compound  symmetry  method  lattice vibrational free energy at 50 K [meV/atom]  lattice vibrational free energy at 100 K [meV/atom]  lattice vibrational free energy at 200 K [meV/atom]  lattice vibrational free energy at 298 K [meV/atom]  lattice vibrational free energy at 600 K [meV/atom]  lattice vibrational free energy at 1000 K [meV/atom]
RbNa2BO3  Pmmn  r2SCAN  71  69  56  36  -61  -245